Calculated properties

Ga1 Ge1 Sn1 Y2 in Pmmn, No. 59 | r2SCAN meta-GGA | shear modulus 37.3 GPa | Young's modulus 95.7 GPa | Poisson ratio 0.28 | density 6.27 g/cm³ | hydrostatic bulk modulus 72.5 GPa | universal anisotropy index 1.1
Mn2 Te4 Ti1 in C2/m, No. 12 | r2SCAN meta-GGA | shear modulus 24.8 GPa | Young's modulus 63.8 GPa | Poisson ratio 0.29 | density 6.08 g/cm³ | hydrostatic bulk modulus 50.1 GPa | universal anisotropy index 0.14
Au3 In3 Pd1 Sn3 in P3m1, No. 156 | r2SCAN meta-GGA | shear modulus 24.1 GPa | Young's modulus 65.8 GPa | Poisson ratio 0.36 | density 10.1 g/cm³ | hydrostatic bulk modulus 80.8 GPa | universal anisotropy index 0.64
Ca1 Cu1 Ir1 La1 in Amm2, No. 38 | r2SCAN meta-GGA | shear modulus 28.4 GPa | Young's modulus 74.3 GPa | Poisson ratio 0.31 | density 7.67 g/cm³ | hydrostatic bulk modulus 63.4 GPa | universal anisotropy index 0.08
Au2 Mn1 Pd1 in I4̄m2, No. 119 | r2SCAN meta-GGA | shear modulus 48.0 GPa | Young's modulus 130 GPa | Poisson ratio 0.35 | density 14.3 g/cm³ | hydrostatic bulk modulus 149 GPa | universal anisotropy index 1.0
Cu1 O5 Se1 in P2₁2₁2₁, No. 19 | r2SCAN meta-GGA | shear modulus 8.3 GPa | Young's modulus 21.1 GPa | Poisson ratio 0.28 | density 3.63 g/cm³ | hydrostatic bulk modulus 14.9 GPa | universal anisotropy index 4.5
Cu2 Mn1 Sn1 Te4 in I4̄2m, No. 121 | r2SCAN meta-GGA | shear modulus 20 GPa | Young's modulus 52 GPa
O10 Sn3 Ti2 in Cmm2, No. 35 | r2SCAN meta-GGA | shear modulus 105 GPa | Young's modulus 271 GPa | Poisson ratio 0.29 | density 5.93 g/cm³ | hydrostatic bulk modulus 215 GPa | universal anisotropy index 1.5
Ba7 Nb4 O24 Rb1 Sc4 in P4̄3m, No. 215 | r2SCAN meta-GGA | shear modulus 95 GPa | Young's modulus 237 GPa
TiMn4Al in F-43m | r2SCAN meta-GGA | shear modulus 82.6 GPa | Young's modulus 193 GPa | Poisson ratio 0.17 | density 6.12 g/cm³ | hydrostatic bulk modulus 97.0 GPa | universal anisotropy index 0.06
Ga1 Ti2 Zn1 in P4/mmm, No. 123 | r2SCAN meta-GGA | shear modulus 72 GPa
ordered MgSe₀.₅S₀.₅ in P4/mmm, No. 123 | r²SCAN+rVV10 | shear modulus 53 GPa | Young's modulus 128 GPa
SbAsOSeS in P21/c | r²SCAN+D4 | shear modulus 13 GPa | Young's modulus 33 GPa
Mg1 Rh1 V1 in P4/nmm, No. 129 | r2SCAN meta-GGA | shear modulus 62.1 GPa | Young's modulus 154 GPa | Poisson ratio 0.24 | density 6.40 g/cm³ | hydrostatic bulk modulus 83.5 GPa | universal anisotropy index 1.9
Al1 Co1 Fe2 In3 O10 in R3m, No. 160 | r²SCAN+U | shear modulus 70 GPa | Young's modulus 188 GPa
Hf1 Mg1 Zn1 in P4/nmm, No. 129 | r2SCAN meta-GGA | shear modulus 46.0 GPa | Young's modulus 114 GPa | Poisson ratio 0.24 | density 7.76 g/cm³ | hydrostatic bulk modulus 72.4 GPa | universal anisotropy index 1.5